Calculated properties

At the r2SCAN level, the carbon-hafnium pair (C<sub>O</sub>–Hf<sub>Si</sub>) in alpha-quartz silicon(IV) oxide (remark: C_O–Hf_Si(-2) has rearranged away from the named sites) shows an E<sub>b</sub> (C<sub>O</sub><sup>2-</sup> + Hf<sub>Si</sub><sup>0</sup> -> (C<sub>O</sub>-Hf<sub>Si</sub>)<sup>2-</sup>, energy released on pairing) of 1.26 eV.
At the HSE06 level, the barium-magnesium pair (Ba<sub>Hf</sub>–Mg<sub>Hf</sub>) in m-hafnium dioxide (remark: the host may rearrange around Ba_Hf–Mg_Hf(-2); the host may rearrange around Ba_Hf(0)) shows an E<sub>b</sub> (Ba<sub>Hf</sub><sup>0</sup> + Mg<sub>Hf</sub><sup>2-</sup> -> (Ba<sub>Hf</sub>-Mg<sub>Hf</sub>)<sup>2-</sup>, energy released on pairing) of 1.84 eV.
According to PBE0, the aluminum-tungsten pair (Al<sub>Hf</sub>–W<sub>Hf</sub>) in hafnium zirconate (space group #7) (modeled as an ordered alloy) has an E<sub>b</sub> (Al<sub>Hf</sub><sup>0</sup> + W<sub>Hf</sub><sup>2+</sup> -> (Al<sub>Hf</sub>-W<sub>Hf</sub>)<sup>2+</sup>, energy released on pairing) of 0.47 eV, an E<sub>b</sub> (Al<sub>Hf</sub><sup>1-</sup> + W<sub>Hf</sub><sup>2+</sup> -> (Al<sub>Hf</sub>-W<sub>Hf</sub>)<sup>1+</sup>, energy released on pairing) of 0.75 eV, an E<sub>b</sub> (Al<sub>Hf</sub><sup>1-</sup> + W<sub>Hf</sub><sup>1+</sup> -> (Al<sub>Hf</sub>-W<sub>Hf</sub>)<sup>0</sup>, energy released on pairing) of 0.46 eV, an E<sub>b</sub> (Al<sub>Hf</sub><sup>1-</sup> + W<sub>Hf</sub><sup>0</sup> -> (Al<sub>Hf</sub>-W<sub>Hf</sub>)<sup>1-</sup>, energy released on pairing) of 0.05 eV and an E<sub>b</sub> (Al<sub>Hf</sub><sup>1-</sup> + W<sub>Hf</sub><sup>1-</sup> -> (Al<sub>Hf</sub>-W<sub>Hf</sub>)<sup>2-</sup>, energy released on pairing) of 0.09 eV.
According to HSE06, P on C's site next to interstitial C in 4H-SiC (space group P63mc) has an E<sub>b</sub> (Fermi energy at mid-gap, energy released on pairing) of 0.10 eV and an E<sub>b</sub> (Fermi energy at the conduction band edge, energy released on pairing) of 1.01 eV.
According to r2SCAN, the germanium-magnesium pair (Ge<sub>Ga</sub>–Mg<sub>Ga</sub>) in wurtzite gallium mononitride has an E<sub>b</sub> (Ge<sub>Ga</sub><sup>1+</sup> + Mg<sub>Ga</sub><sup>1-</sup> -> (Ge<sub>Ga</sub>-Mg<sub>Ga</sub>)<sup>0</sup>, energy released on pairing) of 0.51 eV.
According to HSE06, Al on Ge's site next to Si on Ge's site in α-quartz GeO2 (space group P3121) has an E<sub>b</sub> (Fermi level at the host's own trapped hole's level, energy released on pairing) of 0.00 eV, an E<sub>b</sub> (Fermi energy at mid-gap, energy released on pairing) of 0.02 eV, an E<sub>b</sub> (Fermi energy at the conduction band edge, energy released on pairing) of 0.02 eV and an E<sub>b</sub> (neutral defects, energy released on pairing) of 0.07 eV.
At the r2SCAN level, the gallium-silicon pair (Ga<sub>Zr</sub>–Si<sub>Zr</sub>) in monoclinic zirconium oxide (space group #14) (remark: a level of Ga_Zr–Si_Zr may be missing) shows an E<sub>b</sub> (Ga<sub>Zr</sub><sup>0</sup> + Si<sub>Zr</sub><sup>0</sup> -> (Ga<sub>Zr</sub>-Si<sub>Zr</sub>)<sup>0</sup>, energy released on pairing) of 0.99 eV and an E<sub>b</sub> (Ga<sub>Zr</sub><sup>1-</sup> + Si<sub>Zr</sub><sup>0</sup> -> (Ga<sub>Zr</sub>-Si<sub>Zr</sub>)<sup>1-</sup>, energy released on pairing) of 0.72 eV.